First-principles data

GeRe2O6 (P-31m) by r2SCANh -> total spin moment 0.00 μB per formula unit
Y2Fe3Ru (P6_3/mmc) by DFT (r2SCAN) -> net moment 6.87 μB per formula unit